Simulation summary

crystal & space group & functional & vertical distance between the top and bottom atoms of a layer [angstrom] & layer strain upon isolation from the bulk [%] & bulk layer spacing d [angstrom] & shortest interlayer contact [angstrom] \\
\hline
YHIBr & R3m & r2SCAN+rVV10 & 4.02 & 0.0 & 7.37 & 4.04 \\